DFT results

When Nd2Cu2O5 (space group Pbam) is calculated with r2SCAN+U, the principal component of the electric field gradient at the copper site is -8.11 ×10²¹ V/m², the electric field gradient asymmetry η at the copper nucleus is 0.14, the size of the Cu NMR quadrupolar coupling CQ is 43.1 MHz and the highest-frequency Cu NQR line is 21.6 MHz.